DFT results

According to r2SCAN, ZrSSe [No. 74] has a volume of the conventional unit cell (Z = 8) of 605.1 Å³.